First-principles data

When paraguanajuatite (bismuth triselenide) is calculated with PET-OMat-S+D3(BJ) (machine-learned potential), the unit cell volume (hexagonal axes) is 425.4 Å³, the number of atoms in the cell is 15 and the volume per atom is 28.36 Å³.
When beta-mercury(II) sulfide is calculated with r²SCAN+D3(BJ) (remark: doubtful), the unit cell volume (Z = 4) is 206.2 Å³.
When Y2TaNbN4O2 in Pm is calculated with MACE-MPA-0 (machine-learned potential), the volume of the conventional unit cell (10 atoms) is 133.8 Å³.
We ran DFT (PBE) on TaRu2Al in P4/mmm and found that its conventional cell volume (4 atoms) is 59.25 Å³.
We ran r2SCAN meta-GGA on Al2GeO5 in Cmcm and found that its conventional cell volume (Z = 4) is 315.2 Å³.
When Cu3TiSe4 in P-43m is calculated with r2SCAN meta-GGA, the cell volume V (8 atoms) is 178.4 Å³.
We ran r²SCAN+rVV10 on RbNaLiSb in R3m and found that its cell volume (hexagonal axes) is 419.8 Å³ and its number of formula units Z is 3.
When Cu5Sn in P2/m is calculated with DFT-LDA, the cell volume is 76.20 Å³, the number of formula units Z is 1 and the volume per atom is 12.70 Å³.